Simulation summary

With r2SCAN+U, we obtain for rhabdophane-type cerous phosphate a μ_0M of 0.041 T.

Calculations on K2Pt3US6 in Fmmm with r2SCAN meta-GGA yield a μ_0M of 0.080 T.